Computed values

formula; symmetry; functional; remark; result
Hg₄SSe₃; No. 47; DFT (r2SCAN); -; "unit cell volume (8 atoms) 183.8 Å³; volume per atom 22.98 Å³"
RbInO₂ (rubidium indium oxide); No. 166; DFT (r2SCAN); -; "unit cell volume (hexagonal axes) 186.2 Å³; number of atoms in the cell 12"
Cu₄TiTe₄ (copper titanium telluride); No. 215; r2SCANh; -; "unit cell volume (Z = 1) 214.7 Å³; volume per atom 23.86 Å³"
Ti₂NbIn intermetallic; No. 225; r2SCAN+rVV10; -; "unit cell volume 285.9 Å³; number of formula units Z 4"
Mg3Pt2Cu; Cmmm; DFT (PBEsol); -; unit cell volume (Z = 2) 183.2 Å³
NH₄SiCl₃; No. 161; r2SCAN+D4; -; "unit cell volume (hexagonal axes) 892.6 Å³; number of formula units Z 6; volume per atom 16.53 Å³"
Pt₆Si (platinum silicide); No. 123; r2SCAN+rVV10; -; "unit cell volume 106.8 Å³; number of atoms in the cell 7; volume per atom 15.25 Å³"
Zr4GaSnC2; P-6m2; SG4; -; "unit cell volume 136.6 Å³; number of formula units Z 1; volume per atom 17.08 Å³"
PbSnTe₂ (lead tin telluride); No. 166; DFT (r2SCAN); -; "unit cell volume (hexagonal axes) 403.6 Å³; number of atoms in the cell 12; volume per atom 33.63 Å³"
LaMgIrGe₂ (lanthanum magnesium iridium germanide); No. 119; DFT (r2SCAN); -; "unit cell volume (Z = 2) 196.7 Å³; volume per atom 19.67 Å³"
Zn₆TeSe₅; No. 5; DFT (PBEsol); -; "unit cell volume (Z = 2) 501.4 Å³; volume per atom 20.89 Å³"
TiNbGaC (titanium niobium gallium carbide); No. 187; DFT (r2SCAN); -; unit cell volume (8 atoms) 111.5 Å³
Hf₂Ag intermetallic; No. 139; SevenNet-l3i5 (machine-learned potential); -; unit cell volume (6 atoms) 124.8 Å³
CaAg₆Ge₂ (calcium silver germanide); No. 123; HSE12s; -; "unit cell volume 176.2 Å³; number of atoms in the cell 9"
Ag₂Zn₃ intermetallic; No. 12; r2SCAN+rVV10; -; "unit cell volume 149.7 Å³; number of formula units Z 2; volume per atom 14.97 Å³"
SrZnO₂ (strontium zinc oxide); No. 152; rigid-ion Morse (force field); -; "unit cell volume (12 atoms) 185.5 Å³; volume per atom 15.46 Å³"
Co₄NiVS₈ (cobalt nickel vanadium sulfide); No. 160; PET-OMat-S (machine-learned potential); -; unit cell volume (hexagonal axes, 42 atoms) 623.4 Å³
AlGaSnI₆ (aluminum gallium tin iodide); No. 146; HSE06+D3(BJ); -; unit cell volume (hexagonal axes, Z = 3) 1035 Å³
Ba₃LaY₃O₉ (barium lanthanum yttrium oxide); No. 146; DFT (r2SCAN); -; "unit cell volume (hexagonal axes, Z = 3) 853.4 Å³; volume per atom 17.78 Å³"
CrFeCo4Ge2; R-3m; PET-OMat-S (machine-learned potential); -; "unit cell volume (hexagonal axes) 284.7 Å³; number of formula units Z 3"
Cd₃S₂Se; No. 146; DFT (PBEsol); -; "unit cell volume (hexagonal axes) 932.8 Å³; number of atoms in the cell 36; volume per atom 25.91 Å³"
cubic ZnS; -; PBE+D3(BJ); -; "unit cell volume (Z = 4) 155.2 Å³; volume per atom 19.40 Å³"
Ni; Fm-3m; RPBE; -; "unit cell volume 44.82 Å³; number of atoms in the cell 4"
Fe₇Pd intermetallic; No. 139; hybrid DFT (HSE06); doubtful: it relaxed to a cell whose proportions differ from the given one's by over 8%; unit cell volume (16 atoms) 210.3 Å³